[DFT-HSE06] thallium tetrachlorogallate (I4_1/a): calculated minimum direct band gap = 5.30 eV